At the r2SCAN level, CPtTi3 [R-3c, #167] shows an absorption cross section per unit volume of a small sphere in water from 400 to 700 nm of 11 μm²/μm³ and an absorption cross section per unit volume of a small sphere in water from 700 to 1350 nm of 5.7 μm²/μm³.